Simulation summary

MACE-MPA-0 (machine-learned potential) run on Ti2TaMo (P4/mmm) finished: unit cell volume = 66.94 Å³, number of formula units Z = 1, volume per atom = 16.74 Å³